Simulation summary

DFT-r2SCAN predicts that CdZn2STe2 in Cm has a cell volume (Z = 2) of 326.4 Å³. DFT-HSE06 predicts that CdHgZn2Te3Se in Cm has a volume of the unit cell of 487.9 Å³, a number of formula units Z of 2 and a volume per atom of 30.49 Å³. OFR2 predicts that ZnYScAl in F-43m has a volume of the unit cell of 328.8 Å³ and a number of formula units Z of 4. AM05 gives MgHg3S2Se2 in R3m a cell volume V (hexagonal axes, 24 atoms) of 642.0 Å³. WC gives Ti4AuIn3 in P4/mmm a unit-cell volume of 144.7 Å³ and a number of formula units Z of 1. AM05 predicts that LaCuOTe (lanthanum copper oxytelluride) in P4/nmm has a conventional cell volume of 157.7 Å³ and a number of atoms in the cell of 8. DFT-PBEsol predicts that HfOS (hafnium oxysulfide) in P4/nmm has a unit-cell volume of 78.53 Å³ and a number of formula units Z of 2. DFT (LDA) predicts that cubic perovskite potassium magnesium fluoride in Pm-3m has a volume of the unit cell (5 atoms) of 59.71 Å³ and a volume per atom of 11.94 Å³. HSEsol gives CdI in R-3m a unit cell volume (hexagonal axes, Z = 6) of 448.6 Å³. PET-OMat-S (machine-learned potential) predicts that Mn3Ru in Pm-3m has a unit cell volume of 48.95 Å³ and a number of formula units Z of 1. MACE-MPA-0 (machine-learned potential) gives BaSr2Sc3Sn3H3 in R32 a cell volume V (hexagonal axes, Z = 3) of 870.1 Å³. r2SCAN+rVV10 predicts that Li2C6Te in P-3m1 has a unit cell volume of 123.7 Å³ and a number of atoms in the cell of 9.